BaCoTe₂O₈ (space group C2/m, No. 12) | HSE | maximum absolute local magnetic moment on Co (atomic-sphere integration) 2.60 μB
BaMo₃Se₃ (space group P6₃/m, No. 176) | r²SCAN | root-mean-square displacement of Ba along one axis at 298 K 0.109 Å | root-mean-square displacement of Mo along one axis at 298 K 0.069 Å | root-mean-square displacement of Se along one axis at 298 K 0.089 Å
MnInIBr₂ (space group P2₁/m, No. 11) | r2SCAN+U+rVV10 | enthalpy of formation -0.86 eV/atom
Hg2SiSe4 (space group I-42m) | SG4 | V/N 27.2 Å^3/atom
Sc₄Ga₃ (space group R3̄, No. 148) | r²SCAN | Sc 3d orbital occupancy per atom 1.9 | occupied Sc 3d band center relative to the Fermi level -1.52 eV | Ga 4s orbital occupancy per atom 1.2 | occupied Ga 4s band center relative to the Fermi level -6.47 eV | Ga 4p orbital occupancy per atom 2.5 | occupied Ga 4p band center relative to the Fermi level -2.13 eV
BiInSe₂ (space group R3m, No. 160) | r2SCAN+rVV10 | electron band mass 0.25 m₀
V₄O₅F₇ (space group P1, No. 1) | r2SCAN+U | elastic stiffness constant C44 52.0 GPa | elastic stiffness constant C55 77.8 GPa | elastic stiffness constant C66 46.4 GPa | elastic stiffness constant C14 31.4 GPa | elastic stiffness constant C15 -1.4 GPa | elastic stiffness constant C16 -2.1 GPa
MnSbSe₄ (space group C2/m, No. 12), calculated at 300 K | r2SCAN+rVV10 | cubic anharmonic force as a percentage of the harmonic force at classical thermal displacements 20 | percentage of the inverse lifetime of heat-carrying phonons due to four-phonon collisions 6 | tunnelling contribution as a percentage of thermal conductivity 1
Sr₂InRuO₆ (space group P2₁/c, No. 14) | r²SCAN | mean onsite force constant of the strontium atoms 108 N/m | mean onsite force constant of the indium atoms 275 N/m | mean onsite force constant of the ruthenium atoms 543 N/m | mean onsite force constant of the oxygen atoms 173 N/m
Ba(NH3)2Br2 (space group R-3m) | r2SCAN+rVV10 | Br 4p orbital occupancy per atom 5.8 | occupied Br 4p band center relative to the valence band maximum -1.07 eV
Ni₂InBi₃ (space group P4₂/mcm, No. 132) | HSE | V/N 22.7 Å^3/atom
Ca₂CuNSe (space group P4/mmm, No. 123) | r2SCAN + spin-orbit coupling | valence-band spin-splitting energy 0.00 meV | spin-splitting parameter α of the valence band 0.00 eV Å | spin splitting of the conduction band 0.00 meV | spin-splitting parameter α of the conduction band 0.00 eV Å